DFT results

Ge; SevenNet-l3i5 (machine-learned potential); unit cell volume 190.0 Å³; number of atoms in the cell 8
rhombohedral Co2Pt3Cu2 (#160); PET-OMat-S (machine-learned potential); unit cell volume (hexagonal axes, Z = 3) 283.5 Å³
rhombohedral Si3H12GaN (#160); vdW-DF2; cell volume (hexagonal axes) 657.6 Å³; number of atoms in the cell 51
Ga2Te2Se (Cc); PBEsol; volume of the conventional unit cell (Z = 4) 578.9 Å³
orthorhombic Pd3Nb2Se8 (#55); PBE; volume of the unit cell (Z = 2) 631.3 Å³
rhombohedral YLuO3 (#167); PBE; unit cell volume (hexagonal axes, Z = 6) 415.2 Å³; volume per atom 13.84 Å³
rhombohedral Ti2AlC (#160); PBEsol; cell volume V (hexagonal axes) 163.4 Å³; number of formula units Z 3
VSSe (P-3m1); PBE+D3(BJ); conventional cell volume 107.6 Å³; number of formula units Z 2
monoclinic ordered PbSe0.75Te0.25 (#11); PBEsol; unit cell volume (16 atoms) 471.5 Å³
triclinic Tl4Ta2Se11 (#2); r²SCAN+rVV10; unit cell volume (Z = 2) 957.1 Å³
orthorhombic HgSbTe2 (#38); LDA; cell volume V (8 atoms) 228.0 Å³
tetragonal AgZnF3 (#127); r²SCAN; volume of the unit cell 123.8 Å³; number of formula units Z 2; volume per atom 12.38 Å³
tetragonal YZrIr2Al (#119); HSEsol; unit cell volume 193.6 Å³; number of formula units Z 2; volume per atom 19.36 Å³
cubic Ti3PbB (#221); LAK; conventional cell volume (Z = 1) 84.22 Å³
Ni4Zn5 (I4/mmm); r²SCAN; conventional cell volume (Z = 2) 213.5 Å³
trigonal InAlSb2 (#156); r²SCAN; cell volume V 129.0 Å³; number of formula units Z 1
monoclinic InGa3Se4 (#8); PET-OMat-S+D3(BJ) (machine-learned potential); volume of the conventional unit cell 411.2 Å³; number of formula units Z 2; volume per atom 25.70 Å³
orthorhombic Cd2HgS2Te (#44); HSE06; unit cell volume (12 atoms) 342.6 Å³
trigonal Sc2Pt5In4 (#164); r²SCAN; unit cell volume 206.1 Å³; number of atoms in the cell 11
hexagonal TaTiN2 (#174); PW91; unit cell volume (12 atoms) 132.7 Å³
orthorhombic SrCaMgAsSb (#36); r²SCAN; unit cell volume (20 atoms) 592.2 Å³; volume per atom 29.61 Å³
orthorhombic BiTaSe4 (#65); PBE; cell volume (Z = 2) 345.8 Å³
monoclinic AuVSe2 (#11); r²SCAN+rVV10; conventional cell volume 171.3 Å³; number of formula units Z 2
tetragonal Si3CGe2 (#119); PBEsol; volume of the conventional unit cell (Z = 2) 205.4 Å³; volume per atom 17.12 Å³